DFT results

Task: estimate the r2SCAN result for rhombohedral Sc3Zr2N4 (space group R-3m).
Answer: calculated band gap 0.00 eV

Q: What does HSE06 give for monoclinic Ca2Mg2PAsI2 (space group P2/m)?
A: The calculated band gap is 1.63 eV.

Q: What does r2SCAN give for orthorhombic Sr3Pt2Au2Ge4 (space group Immm)?
A: The calculated band gap is 0.00 eV.

Task: estimate the HSE06+D3(BJ) result for trigonal ScSiTe3 (space group P-31m).
Answer: calculated band gap 1.01 eV

Task: estimate the HSE06 result for Na3BO3 (space group P21/c).
Answer: calculated band gap 4.83 eV

Task: estimate the HSE06 result for a (001) slab of tetragonal KTlCl4 (space group I41/a) (3.8 Å slab).
Answer: calculated band gap 4.64 eV

Task: estimate the HSE06 result for RbUOBr4 (space group C2/m).
Answer: calculated band gap 3.19 eV

Q: What does HSE06 give for monoclinic BaPtSn (space group C2/m)?
A: The calculated band gap is 0.00 eV.

Q: What does HSE06 give for a (110) slab of monoclinic W5Mo (space group C2/m) (12.0 Å slab)?
A: The calculated band gap is 0.00 eV.

Task: estimate the HSE06 result for cubic manganese bismuth selenide (Bi2MnSe4) (space group Fd-3m).
Answer: calculated band gap 1.78 eV

Q: What does HSE06 give for trigonal BaIrSiO6 (space group P312) (ε_[11-20] = +2%, uniaxial) (remark: doubtful)?
A: The calculated band gap is 0.95 eV.

Q: What does HSE06 give for rhombohedral CdCoF6 (space group R-3)?
A: The calculated band gap is 3.69 eV.

Q: What does PBEsol give for Sr2Ni4SiGe3 (space group Amm2)?
A: The calculated band gap is 0.00 eV.

Task: estimate the HSE06 result for tetragonal Li2BaPaF8 (space group I-4).
Answer: calculated band gap 3.36 eV

Task: estimate the GW (G0W0 from r²SCAN) result for tetragonal BaYSe2F (space group P4/mmm) (-3% equibiaxial strain in (001), other strain components zero).
Answer: calculated band gap 2.87 eV

Task: estimate the HSE06 result for CsBaBiUO7 (space group Imma).
Answer: calculated band gap 2.60 eV